First-principles data

Q: What does DD-RSH-CAM give for S incorporated on the O sublattice in orthorhombic vanadium pentoxide (space group Pmmn) (crystallographic site 4e, x/a = 0.25, y/b = 0.1, z/c = 0.49) (remark: further charges may be stable)?
A: The transition level above valence band (+4/+1) is 3.07 eV, the transition level below conduction band (+4/+1) is 1.65 eV, the transition level above valence band (+1/0) is 3.30 eV and the transition level below conduction band (+1/0) is 1.41 eV.

Q: What does DFT-HSE06 give for Cr on Mg's site in Mg2TeSe (space group Cm) (site 2a at 0.23 0 0.74)?
A: The transition level above valence band (+1/0) is 0.44 eV, the transition level below conduction band (+1/0) is 2.57 eV, the transition level above valence band (0/-1) is 2.13 eV and the transition level below conduction band (0/-1) is 0.88 eV.

Task: estimate the DD-RSH-CAM result for S vacancy in Hf2TeS6 (space group C2/m) (site 4i at 0.49 0 0.74).
Answer: transition level above valence band (+2/0) 0.81 eV, transition level below conduction band (+2/0) 1.04 eV, transition level above valence band (0/-1) 1.54 eV, transition level below conduction band (0/-1) 0.31 eV, transition level above valence band (-1/-2) 1.60 eV and transition level below conduction band (-1/-2) 0.24 eV

Task: estimate the DFT-HSE06 result for N incorporated on the Te sublattice in InCdSbTe (space group R3m).
Answer: transition level above valence band (0/-1) 0.03 eV and transition level below conduction band (0/-1) 0.78 eV